DFT results

According to r2SCAN with HSE06 band edges, aluminum on the phosphorus site (AlP) in cubic AlP (remark: further charges may be stable) has an E_rel (h⁺ capture at q = 0) of 0.37 eV, a ⟨ħω⟩ (h⁺ capture, initial q = 0) of 33 meV and a lower-bound estimate of the Huang–Rhys parameter S for hole trapping in charge state 0 of 11.1. At the r2SCAN with HSE06 band edges level, tantalum substituting for zirconium (TaZr) in baddeleyite (ZrO₂) (remark: further charges may be stable) shows an E_rel (h⁺ capture at q = 0) of 0.72 eV, a ⟨ħω⟩ (h⁺ capture, initial q = 0) of 80 meV, a lower-bound estimate of the Huang–Rhys parameter S for hole trapping in charge state 0 of 9.0, a classical hole capture barrier (q = 0) of 4.46 eV, an emission peak energy for radiative hole capture in charge state 0 of 3.59 eV and a full width at half maximum of the emission band at 300 K for hole capture at charge 0 of 0.59 eV. According to r2SCAN with HSE06 band edges, carbon substituting for oxygen (CO) in NiAs-type BaO has an E_rel (h⁺ capture at q = 0) of 0.97 eV, a ⟨ħω⟩ (h⁺ capture, initial q = 0) of 22 meV and a lower-bound estimate of the Huang–Rhys parameter S for hole trapping in charge state 0 of 44.3.